Calculated properties

Formula, Space group, Theory, Rigidity modulus [GPa], Young's modulus of elasticity [GPa], Poisson coefficient, Crystal density [g/cm³], Bulk modulus B [GPa], Ranganathan–Ostoja-Starzewski anisotropy index
SnAgDy, #186, DFT-r2SCAN, 46.2, 116, 0.26, 9.13, 78.2, 0.18